Computed values

GGA-PBEsol predicts that BaAu2 [P6/mmm] has a resistivity times mean free path, ρλ (in the basal plane) of 19.14 10⁻¹⁶ Ω m² and a resistivity times mean free path, ρλ (along c) of 35.91 10⁻¹⁶ Ω m². PBE+D3(BJ) predicts that beta-Sn [I41/amd] (+2.4% biaxial strain in the (001) plane) has a resistivity times mean free path, ρλ (in the basal plane) of 7.693 10⁻¹⁶ Ω m², a resistivity times mean free path, ρλ (along c) of 9.126 10⁻¹⁶ Ω m² and a mean in-plane stress, positive in tension of 1.806 GPa. WC gives hcp Cd a resistivity times mean free path, ρλ (in the basal plane) of 13.40 10⁻¹⁶ Ω m² and a resistivity times mean free path, ρλ (along c) of 10.43 10⁻¹⁶ Ω m². r²SCAN gives bcc W (+2% isotropic strain within the (111) plane) a resistivity times mean free path, ρλ (in the basal plane) of 9.320 10⁻¹⁶ Ω m², a resistivity times mean free path, ρλ (along c) of 9.135 10⁻¹⁶ Ω m², an energy relative to the unstrained cell of 20.34 meV/atom and a mean in-plane stress, positive in tension of 10.31 GPa.